Simulation summary

With r2SCAN, we obtain for Al2NAs [R-3m, #166] a volume of the conventional unit cell (hexagonal axes, Z = 6) of 369.2 Å³ and a volume per atom of 15.38 Å³.

Calculations on Ru3Al4 [R-3m, #166] with SevenNet-l3i5 (machine-learned potential) yield a conventional cell volume (hexagonal axes) of 318.4 Å³ and a number of formula units Z of 3.